r2SCAN run on TlNp2Br8 (P-1), 237Np Mössbauer spectrum finished: δ(Np) relative to NpAl2 = 17 mm/s
r2SCAN run on NpLa3P2N8 (P-3m1, no. 164), 237Np Mössbauer spectrum finished: δ(Np) relative to NpAl2 = -36 mm/s
r2SCAN+rVV10 run on Tl3Ce2NpS6 (C2/m), 237Np Mössbauer spectrum finished: δ(Np) relative to NpAl2 = 20 mm/s
r2SCAN+rVV10 run on NpBaTlS4 (I4mm, no. 107), 237Np Mössbauer spectrum finished: δ(Np) relative to NpAl2 = -23 mm/s
r2SCAN+rVV10 run on NpPm2Rb2S6 (C2/m, no. 12), 237Np Mössbauer spectrum finished: δ(Np) relative to NpAl2 = -4 mm/s
r2SCAN run on Ir2RhNpB2 (Cmmm, no. 65), 237Np Mössbauer spectrum finished: δ(Np) relative to NpAl2 = 3 mm/s
r2SCAN+rVV10 run on NpAgSrTe3 (P21/m, no. 11), 237Np Mössbauer spectrum finished: δ(Np) relative to NpAl2 = 25 mm/s
r2SCAN run on NpMgCa2O6 (P21/c, no. 14), 237Np Mössbauer spectrum finished: δ(Np) relative to NpAl2 = -64 mm/s
r2SCAN run on AuNpN (P4/nmm), 237Np Mössbauer spectrum finished: δ(Np) relative to NpAl2 = -10 mm/s
r2SCAN run on NpY2N4 (Pbam, no. 55), 237Np Mössbauer spectrum finished: δ(Np) relative to NpAl2 = -50 mm/s
r2SCAN+rVV10 run on Rb2NpPu2S6 (C2/m), 237Np Mössbauer spectrum finished: δ(Np) relative to NpAl2 = 0.00 mm/s